DFT results

1. OsHCl6 (C2/m, #12): rev-vdW-DF2 unit cell volume (16 atoms) 360.2 Å³
2. MgZnK2F6 (Fm-3m): DFT-LDA unit cell volume 487.4 Å³, number of formula units Z 4